Simulation summary

| formula | symmetry | functional | result |
|---|---|---|---|
| Y5Al | Cmmm | r²SCAN | electrons per atom (filled shells, Y 4d) 2.1; band centre from the Fermi level (filled shells, Y 4d) -1.03 eV; electrons per atom (filled shells, Al 3p) 2.5; band centre from the Fermi level (filled shells, Al 3p) -1.50 eV |
| Na2LiSbCl6 | R3 | r2SCAN+rVV10 | electrons per atom (filled shells, Sb 5s) 2.0; band centre from the valence band top (filled shells, Sb 5s) -6.93 eV; electrons per atom (filled shells, Sb 5p) 1.9; electrons per atom (filled shells, Cl 3p) 5.6; band centre from the valence band top (filled shells, Cl 3p) -2.19 eV |